First-principles data

When Fe$_{2}$Bi$_{2}$SrO$_{7}$ in R32 is calculated with PBE+U, the volume of the unit cell (hexagonal axes, 36 atoms) is 667.4 Å³.
When Au$_{2}$PSe in R$\bar{3}$m is calculated with DFT-HSE06, the volume of the unit cell (hexagonal axes, 12 atoms) is 222.5 Å³.
We ran DFT-PBEsol on LuLaN$_{2}$ in P4/mmm and found that its unit cell volume (4 atoms) is 63.05 Å³.
We ran MACE-MPA-0 (machine-learned potential) on NbTaLi$_{2}$O$_{6}$ in C2 and found that its cell volume is 252.9 Å³ and its number of formula units Z is 2.
We ran DFT-PBE on Ag$_{3}$LiO$_{2}$ in Ibam and found that its volume of the conventional unit cell is 348.4 Å³ and its number of atoms in the cell is 24.
We ran PET-OMat-S (machine-learned potential) on HfWSiGe$_{3}$ in C2 and found that its volume of the unit cell (12 atoms) is 193.5 Å³.
We ran PET-OMat-S (machine-learned potential) on SiC$_{3}$ in P$\bar{4}$m2 and found that its cell volume is 32.40 Å³ and its number of formula units Z is 1.
We ran DFT-r2SCAN on InNi$_{4}$Sb in P$\bar{6}$m2 and found that its unit-cell volume (Z = 1) is 81.54 Å³.
We ran optB88-vdW on matlockite-type strontium chlorofluoride in P4/nmm and found that its cell volume (6 atoms) is 118.6 Å³ and its volume per atom is 19.76 Å³.
We ran MACE-MPA-0 (machine-learned potential) on FeNi5 in Pmmm and found that its volume of the unit cell (Z = 1) is 66.50 Å³.
We ran DFT (LDA) on Cu$_{3}$Ti in P4/mmm and found that its volume of the unit cell is 47.77 Å³ and its number of atoms in the cell is 4.
We ran HSE06+D3 on SnS2 in P21/c and found that its volume of the unit cell is 639.8 Å³, its number of atoms in the cell is 24 and its volume per atom is 26.66 Å³.
When orthorhombic silicon diselenide is calculated with r²SCAN+rVV10, the cell volume (Z = 4) is 335.8 Å³.
We ran SevenNet-0 (machine-learned potential) on IrRh2Pt in R-3m and found that its cell volume (hexagonal axes) is 177.0 Å³, its number of atoms in the cell is 12 and its volume per atom is 14.75 Å³.
We ran DFT-PBE on EuLi$_{2}$Te$_{2}$ in I4/mmm and found that its cell volume is 262.1 Å³ and its number of atoms in the cell is 10.
We ran optB88-vdW on InRhLi$_{2}$O$_{4}$ in P$\bar{3}$m1 and found that its unit cell volume (Z = 1) is 102.5 Å³.